Calculated properties

Calculations on the calcium titanium oxide CaTi2O5 [C2] with PBEsol yield an E_f of -3.17 eV per atom.
Calculations on SnSb4As3 [R3m] with r2SCAN yield an E_f of 0.00 eV per atom.
With r2SCAN, we obtain for Ca2Y2AgAuSe2Te4 [Amm2] an E_f of -1.42 eV per atom.
Calculations on WSb2O6 [Pmn21] with r2SCAN yield an E_f of -1.81 eV per atom.
With AM05, we obtain for AgInSeS [R3m] (superlattice, 1/1 stacking) an E_f of -0.30 eV per atom.
Calculations on Bi2NiAlO6 [R3] with r2SCAN+U yield an E_f of -1.72 eV per atom.
With r2SCAN, we obtain for Ni3Ga2Al [P4/mmm] an E_f of -0.47 eV per atom.
With r2SCAN, we obtain for intermetallic SrMg2Ag [Cmcm] an E_f of -0.20 eV per atom.
Calculations on Cu2ZnSiTe2Se2 [Fmm2] with r2SCAN yield an E_f of -0.33 eV per atom.
Calculations on the silver aluminum sulfide AgAlS2 [R-3m] with r2SCAN+D3(BJ) yield an E_f of -0.92 eV per atom.
Calculations on the platinum germanide PtGe2 [Pnnm] with r2SCAN yield an E_f of -0.32 eV per atom.
Calculations on intermetallic RhPt7Cu4 [P-3m1] with r2SCAN yield an E_f of -0.12 eV per atom.
Calculations on C11b Hf2Cu with optB86b-vdW yield an E_f of -0.17 eV per atom.
With r2SCAN, we obtain for SrNi2GeP [I4mm] an E_f of -0.70 eV per atom.
Calculations on Bi3BS6 [Cmc21] with r2SCAN yield an E_f of -0.37 eV per atom.
With r2SCAN+rVV10, we obtain for intermetallic CrFe4Pd [F-43m] an E_f of 0.25 eV per atom.